{"compound": "Li4Sm3TbTe8", "space_group": "R-3m", "method": "r2SCAN+rVV10 shifted to the HSE06 gap", "index of refraction at 589 nm for light polarized perpendicular to the c-axis": 3.35, "refractive index along the c axis at 589 nm": 3.09}
{"compound": "Y4GaSbS9", "space_group": "Aea2", "method": "r2SCAN shifted to the HSE06 gap", "n (E ∥ a, λ = 589 nm)": 2.90, "refractive index nb at 589 nm": 2.83, "refractive index along the c axis at 589 nm": 2.74}
{"compound": "RbK2ZnCl5", "space_group": "I4/mcm", "method": "r2SCAN+rVV10 shifted to the HSE06 gap", "index of refraction at 589 nm for light polarized perpendicular to the c-axis": 1.65, "refractive index along the c axis at 589 nm": 1.67}
{"compound": "HgZn2Te3", "space_group": "Cc", "method": "r2SCAN shifted to the HSE06 gap + SOC", "n(589 nm) at 16° from c": 3.33, "refractive index nb at 589 nm": 3.39, "refractive index for 589 nm light polarised at an angle of 35° to the a-axis": 3.39}